Within PET-OMat-S (machine-learned potential), Ga4InAsSb4 [R3m] is found to have a unit cell volume (hexagonal axes) of 901.7 Å³, a number of formula units Z of 3 and a volume per atom of 30.06 Å³.

Within SevenNet-0+D3(BJ) (machine-learned potential), As2S3 [C2/m] is found to have a unit cell volume (20 atoms) of 423.8 Å³.

Al2Zn2Ca [I4/mmm] was studied in WC, where its unit cell volume (10 atoms) equals 188.8 Å³.

Within DFT-r2SCAN, MnS [Ibam] is found to have a unit cell volume (Z = 12) of 525.6 Å³.

laurite (RuS2) was studied in PET-OMAD-S+D3(BJ) (machine-learned potential), where its unit cell volume equals 169.2 Å³, its number of atoms in the cell equals 12 and its volume per atom equals 14.10 Å³.

Hg2Cu2O5 [P1] was studied in r²SCAN+rVV10, where its unit cell volume equals 652.9 Å³ and its number of atoms in the cell equals 54.

Within DFT-r2SCAN, MoW5N6 [P-6m2] is found to have a unit cell volume of 122.1 Å³ and a number of atoms in the cell of 12.

Within r²SCAN+rVV10, RuBr3F [P2/c] is found to have a unit cell volume of 586.6 Å³, a number of formula units Z of 4 and a volume per atom of 29.33 Å³.

δ′-NbN [P6_3/mmc] was studied in DFT-PBEsol, where its unit cell volume (4 atoms) equals 42.46 Å³ and its volume per atom equals 10.62 Å³.

Within DFT-r2SCAN, Al3Cd3Sb3SO2 [Cm] is found to have a unit cell volume (Z = 2) of 574.5 Å³.

Al4PAsSb2 [R3m] was studied in DFT-r2SCAN, where its unit cell volume (hexagonal axes) equals 610.1 Å³ and its number of formula units Z equals 3.

Within DFT-r2SCAN, AmP [Fm-3m] is found to have a unit cell volume (8 atoms) of 189.7 Å³.

Within DFT-r2SCAN, ZnAu2Hf [Fm-3m] is found to have a unit cell volume of 279.5 Å³ and a number of atoms in the cell of 16.

Mg2GaAl3O8 [R3m] was studied in DFT-HSE06, where its unit cell volume (hexagonal axes) equals 400.9 Å³ and its number of atoms in the cell equals 42.

Within MACE-MPA-0 (machine-learned potential), Mg4CuAs3 [P-6m2] is found to have a unit cell volume (Z = 1) of 173.0 Å³.

YbCl2 [Pbca] was studied in MS2, where its unit cell volume (Z = 8) equals 588.5 Å³.

Nb3W [Fm-3m] was studied in DFT-r2SCAN, where its unit cell volume (Z = 4) equals 279.9 Å³.

Within PET-OMat-S (machine-learned potential), Rb2AgSbCl6 [Fm-3m] is found to have a unit cell volume (40 atoms) of 1243 Å³.

Within PET-MAD-S 1.6 (machine-learned potential), BaSrZn2SiSn [P3m1] is found to have a unit cell volume of 165.3 Å³, a number of formula units Z of 1 and a volume per atom of 27.55 Å³.

Within rVV10, Mo2S3Te [P3m1] is found to have a unit cell volume (6 atoms) of 121.7 Å³.

Be2Pt2Mg [P4_2/mnm] was studied in DFT-PBEsol, where its unit cell volume equals 243.8 Å³, its number of atoms in the cell equals 20 and its volume per atom equals 12.19 Å³.

Within B1WC, PbBeNa2P2 [P3m1] is found to have a unit cell volume (Z = 1) of 129.0 Å³.

Within EAM (force field), Co6MoW [P4/mmm] is found to have a unit cell volume (8 atoms) of 98.08 Å³ and a volume per atom of 12.26 Å³.

foordite (Nb2SnO6) was studied in DFT-r2SCAN, where its unit cell volume (Z = 4) equals 468.7 Å³ and its volume per atom equals 13.02 Å³.